- Gd<sub>2</sub>CN<sub>2</sub>O<sub>2</sub> (space group P-3m1, no. 164), -1.6% (0001) biaxial strain: vdW-DF2 net magnetic moment μ 2.00 μ_B/atom
- SrHfGeO<sub>5</sub> (space group C2/c, no. 15): r2SCAN+rVV10 net magnetic moment μ 0.00 μ_B/atom
- sodium bismuth double tungstate (space group P-1, no. 2): r2SCAN meta-GGA net magnetic moment μ 0.00 μ_B/atom
- Ag<sub>16</sub>Mg<sub>7</sub>TeO<sub>32</sub> (space group I-4, no. 82): DFT (PBEsol) net magnetic moment μ 0.00 μ_B/atom
- L12 MnNi<sub>3</sub> (space group Pm-3m, no. 221), uniaxial strain ∥ [001]: -2%: HISS (remark: doubtful: the run may have ended in a false, metastable or unconverged electronic or spin state) net magnetic moment μ 1.48 μ_B/atom [measured: unstrained MnNi3 (Pm-3m): saturation moment per atom = 1.015 μB (ordered, annealed 3 weeks at 470 C, extrapolated to infinite field and 0 K, specific magnetization)]
- MgSiN2 (space group R-3m): DFT (PBEsol) net magnetic moment μ 0.00 μ_B/atom
- NaMgNpCl<sub>6</sub> (space group P-31c, no. 163): r2SCAN+U net magnetic moment μ 0.44 μ_B/atom
- MnZrO<sub>3</sub> (space group R3c, no. 161): r2SCAN+U net magnetic moment μ 0.00 μ_B/atom
- Ta<sub>3</sub>NbS<sub>8</sub> (space group Imm2, no. 44): vdW-DF-cx net magnetic moment μ 0.00 μ_B/atom
- BaSrNi<sub>4</sub>V<sub>4</sub>O<sub>16</sub> (space group I-4c2, no. 120): r2SCAN+U net magnetic moment μ 0.00 μ_B/atom
- CoAlF5 (space group Immm): HSE06 hybrid DFT net magnetic moment μ 0.43 μ_B/atom
- BaNiPaS<sub>3</sub> (space group Cmcm, no. 63): r2SCAN meta-GGA net magnetic moment μ 0.00 μ_B/atom
- NpCuAsO (space group P4/nmm, no. 129): DFT (PBEsol) net magnetic moment μ 0.78 μ_B/atom
- ZnGaAsS (space group Pmn2<sub>1</sub>, no. 31): r2SCAN+rVV10 net magnetic moment μ 0.00 μ_B/atom
- ZrRu2N3 (space group P4/mmm): r2SCAN+SOC net magnetic moment μ 0.30 μ_B/atom
- MnAu6Zn (space group Cmcm): r2SCAN meta-GGA net magnetic moment μ 0.00 μ_B/atom
- Ni5Ru (space group Pmmn): r2SCAN meta-GGA net magnetic moment μ 0.94 μ_B/atom
- KCuPuSe<sub>3</sub> (space group Cmcm, no. 63): r2SCAN+rVV10 net magnetic moment μ 0.00 μ_B/atom
- V4Co2N (space group Fd-3m): r2SCAN meta-GGA net magnetic moment μ 0.48 μ_B/atom
- protactinium(IV) chloride (space group I4<sub>1</sub>/amd, no. 141): TASK net magnetic moment μ 0.20 μ_B/atom
- arsenious sulfide (space group Ia-3, no. 206): r2SCAN+rVV10 net magnetic moment μ 0.00 μ_B/atom
- Li<sub>12</sub>Ca<sub>2</sub>La<sub>2</sub>Te<sub>3</sub> (space group P4/nmm, no. 129): DFT (PBEsol) net magnetic moment μ 0.00 μ_B/atom
- CaMg<sub>30</sub>FeO<sub>32</sub> (space group P4/mmm, no. 123): r2SCAN+U net magnetic moment μ 0.06 μ_B/atom
- Sr3Mn2O7 (space group I4/mmm): r2SCAN+U net magnetic moment μ 0.00 μ_B/atom